Computed values

r²SCAN+rVV10 run on NaClO₂·3H₂O [P1̄, #2] finished: isochoric molar heat capacity at 50 K = 43 J/(mol K), isochoric molar heat capacity at 100 K = 92 J/(mol K), isochoric molar heat capacity at 200 K = 147 J/(mol K), isochoric molar heat capacity at 298 K = 182 J/(mol K), isochoric molar heat capacity at 600 K = 234 J/(mol K), isochoric molar heat capacity at 1000 K = 264 J/(mol K)
PBEsol run on B2 CoGa [Pm-3m], at 9 GPa finished: mean coefficient of linear thermal expansion at T = 300 K = 9.374 10⁻⁶/K, Grüneisen parameter at 300 K = 1.957, heat capacity at 300 K under constant pressure = 47.10 J/(mol K), S_298.15 = 54.36 J/(mol K)
r2SCAN run on Zr₄Ni₂In₅ [P2/m, #10] finished: energy above hull (E_hull) = 13 meV atom⁻¹, cohesive energy (E_coh) = 4.46 eV per atom, D(EF) = 0.45 per eV per atom, γ_band = 11.6 mJ/(mol K²), density ρ = 7.85 g/cm^3
PET-OMAD-S (machine-learned potential) run on Te [P3₁21, #152] finished: lowest optical phonon frequency at Γ (imaginary shown as negative) = 78.98 cm^-1, mean coefficient of linear thermal expansion at T = 300 K = -4.101 10⁻⁶/K, CTE perpendicular to c at 300 K = 8.942 10⁻⁶/K, linear thermal expansivity along c at 300 K = -30.19 10⁻⁶/K, Grüneisen parameter at 300 K = -0.283, heat capacity at 300 K under constant pressure = 24.55 J/(mol K); vs experiment: linear thermal expansion coefficient 16.8 10⁻⁶/K (hexagonal), linear thermal expansion coefficient 27.2 10⁻⁶/K (A8, in the basal plane), linear thermal expansion coefficient -1.6 10⁻⁶/K (A8, along c), Grüneisen parameter 0.92 (298 K), heat capacity 25.5 J/(mol K) (hexagonal)
PBEsol+DMFT run on Y₃Ru₂Ag [P4/mmm, #123] finished: electronic heat capacity coefficient = 7.248 mJ/(mol K²)
PBEsol+DMFT run on CuNb₂Se₆ [C2/m, #12], freestanding sheet, 1-layer finished: electronic heat capacity coefficient = 9.135 mJ/(mol K²)
r2SCAN run on CaPt₅Si₃ [Cmcm, #63] finished: energy above hull (E_hull) = 81 meV atom⁻¹, cohesive energy (E_coh) = 5.79 eV per atom, D(EF) = 0.32 per eV per atom, γ_band = 6.84 mJ/(mol K²), density ρ = 11.84 g/cm^3, ΔHf (incl. SOC) = -0.821 eV per atom
r2SCAN run on Ni₂PdPt₅ [P1, #1] finished: energy above hull (E_hull) = 89 meV atom⁻¹, cohesive energy (E_coh) = 5.25 eV per atom, D(EF) = 1.01 per eV per atom, γ_band = 19.12 mJ/(mol K²), density ρ = 17.25 g/cm^3, ΔHf (incl. SOC) = -0.016 eV per atom